{"formula": "ZnGaSnSb3", "sg": "P2221", "xc": "r2SCAN+rVV10", "cell volume (72 atoms) [Å³]": 2172, "volume per atom [Å³]": 30.17}